DFT results

With DFT (r2SCAN), we obtain for TaVB3 (#63) a shear modulus of 236 GPa and a tensile modulus of 563 GPa.

With r²SCAN+U, we obtain for NaLiMo2O4 (#12) a shear modulus of 52 GPa and a tensile modulus of 135 GPa.

Calculations on Tc3Co (#194) with DFT (r2SCAN) yield a shear modulus of 158 GPa and a tensile modulus of 403 GPa.

With DFT (r2SCAN), we obtain for BaAlF5 (P212121) a shear modulus of 28 GPa and a tensile modulus of 70 GPa.